DFT results

HSE06 run on glassy Al20La20O60, Te-on-Al substitution (Te_Al), site-averaged (remark: this method missed its lab check; a learned potential made the glass; often inside a band) finished: E_t − E_V, vertical transition +2 → +3 = -0.05 eV, vertical charge transition level below the CBM, charge +2 to +3 = 5.32 eV, E_t − E_V, vertical transition +1 → +2 = -0.30 eV, vertical charge transition level below the CBM, charge +1 to +2 = 5.56 eV, E_t − E_V, vertical transition +1 → 0 = 5.28 eV, vertical charge transition level below the CBM, charge +1 to 0 = 0.00 eV
HSE06 run on glassy O66.67Si33.33, Au-on-Si substitution (Au_Si), site-averaged (remark: this method missed its lab check; a learned potential made the glass; HSE06 spreads holes too much in silica) finished: E_t − E_V, vertical transition 0 → -1 = 3.86 eV, vertical charge transition level below the CBM, charge 0 to -1 = 3.64 eV, E_t − E_V, vertical transition -1 → 0 = 1.28 eV, vertical charge transition level below the CBM, charge -1 to 0 = 6.22 eV, E_t − E_V, vertical transition -2 → -1 = 3.70 eV, vertical charge transition level below the CBM, charge -2 to -1 = 3.80 eV